Simulation summary

GGA-PBE predicts that RhBi3 (space group Im-3) has a volumetric mass density of 10.34 g/cc, an energy above the convex hull of competing phases of 12 meV/atom, a cohesive energy of 3.47 eV atom⁻¹ and a DOS at the Fermi level of 0.127 per eV per atom. When RhBi3 (Pnma) is measured, the density is 11.34 g/cm³ (powder, 293 K, annealed at 250 C, immersion in CCl4). r²SCAN+rVV10 predicts that NaTaO3 (space group No. 74) has a volumetric mass density of 7.16 g/cc and a cohesive energy of 6.54 eV atom⁻¹. In the lab, NaTaO3 (Pnma) shows a density of 7.127 g/cm³ (single crystal). GGA-PBE gives La2Mn2O3Se2 (space group No. 139) a volumetric mass density of 6.07 g/cc, an energy above the convex hull of competing phases of 16 meV/atom and a cohesive energy of 5.57 eV atom⁻¹. r²SCAN gives Lu2Ni3Si5 (space group No. 72) a volumetric mass density of 7.71 g/cc, an energy above the convex hull of competing phases of -6 meV/atom, a cohesive energy of 5.36 eV atom⁻¹ and a DOS at the Fermi level of 0.25 per eV per atom. r²SCAN predicts that double perovskite NaBa2ReO6 has a volumetric mass density of 6.74 g/cc, an energy above the convex hull of competing phases of -99 meV/atom and a cohesive energy of 5.52 eV atom⁻¹. r²SCAN+rVV10 gives β-NaFeO2-type MgSiN2 a volumetric mass density of 3.16 g/cc, an energy above the convex hull of competing phases of -215 meV/atom and a cohesive energy of 5.48 eV atom⁻¹. In the lab, it shows a density of 3.12 g/cm³ (X-ray density, X-ray powder diffraction). r²SCAN gives FeNiGe (space group No. 63) a volumetric mass density of 8.55 g/cc, an energy above the convex hull of competing phases of 52 meV/atom, a cohesive energy of 4.53 eV atom⁻¹ and a DOS at the Fermi level of 0.47 per eV per atom. r²SCAN+rVV10 predicts that Rb3BiBr6 (space group No. 148) has a volumetric mass density of 3.85 g/cc, an energy above the convex hull of competing phases of 41 meV/atom and a cohesive energy of 2.91 eV atom⁻¹. In the lab, Rb3BiBr6 (phase not stated) shows a density of 4.19 g/cm³ (single crystal). r²SCAN+rVV10 predicts that Cs2Ni2PdS4 (space group No. 69) has a volumetric mass density of 4.71 g/cc, an energy above the convex hull of competing phases of 4 meV/atom and a cohesive energy of 4.03 eV atom⁻¹. r²SCAN predicts that Zn3Si2S7 (space group P42/mnm) has a volumetric mass density of 3.09 g/cc, an energy above the convex hull of competing phases of 8 meV/atom and a cohesive energy of 3.73 eV atom⁻¹. r²SCAN gives CaY2Co (space group No. 160) a volumetric mass density of 3.83 g/cc, a cohesive energy of 3.59 eV atom⁻¹ and a DOS at the Fermi level of 0.908 per eV per atom. r²SCAN gives CoZn (space group No. 227) a volumetric mass density of 8.48 g/cc, a cohesive energy of 3.06 eV atom⁻¹ and a DOS at the Fermi level of 0.443 per eV per atom. r²SCAN gives FeGeSe2 (space group Pc) a volumetric mass density of 4.94 g/cc, an energy above the convex hull of competing phases of 52 meV/atom and a cohesive energy of 3.67 eV atom⁻¹. r²SCAN+U predicts that Sr3FeSbO7 (space group I4mm) has a volumetric mass density of 5.58 g/cc and an energy above the convex hull of competing phases of 36 meV/atom. GGA-PBEsol predicts that Mo2RhPt (space group No. 99) has a volumetric mass density of 13.77 g/cc, a mean nearest-neighbour distance of 2.680 Å, a unit-cell edge length a of 2.716 Å, a cell parameter along the c axis of 8.011 Å and an average distance from the Mo site to its 12 nearest neighbors of 2.769 Å. r²SCAN predicts that SrAg2Sn2 (space group No. 139) has a volumetric mass density of 7.00 g/cc, an energy above the convex hull of competing phases of -13 meV/atom, a cohesive energy of 3.19 eV atom⁻¹ and a DOS at the Fermi level of 0.32 per eV per atom. r²SCAN gives double perovskite Ba2ZnMoO6 a volumetric mass density of 6.62 g/cc, an energy above the convex hull of competing phases of -6 meV/atom and a cohesive energy of 5.41 eV atom⁻¹. r²SCAN predicts that Ca(ClO2)2 (space group C2) has a volumetric mass density of 2.42 g/cc, an energy above the convex hull of competing phases of 421 meV/atom and a cohesive energy of 3.06 eV atom⁻¹. Experimentally, Ca(ClO2)2 (phase not stated) has a density of 2.65 g/cm³ (293 K). r²SCAN predicts that RbInGa2 (space group No. 44) has a volumetric mass density of 5.01 g/cc, an energy above the convex hull of competing phases of 15 meV/atom and a cohesive energy of 2.42 eV atom⁻¹. optB86b-vdW gives Bi2OS2 (space group No. 129) a volumetric mass density of 7.55 g/cc and an energy above the convex hull of competing phases of -5 meV/atom. GGA-PBE predicts that V3PtB4 (space group Pmmm) has a volumetric mass density of 8.53 g/cc, an energy above the convex hull of competing phases of 50 meV/atom, a cohesive energy of 6.53 eV atom⁻¹ and a DOS at the Fermi level of 0.86 per eV per atom. r²SCAN+rVV10 predicts that GdScS3 (space group No. 62) has a volumetric mass density of 4.65 g/cc, an energy above the convex hull of competing phases of -10 meV/atom and a cohesive energy of 5.86 eV atom⁻¹. GGA-PBEsol predicts that CsScO2 (space group No. 122) has a volumetric mass density of 4.33 g/cc. r²SCAN gives Pt4Pb2Si (space group No. 139) a volumetric mass density of 13.83 g/cc, an energy above the convex hull of competing phases of 58 meV/atom, a cohesive energy of 5.17 eV atom⁻¹ and a DOS at the Fermi level of 0.44 per eV per atom.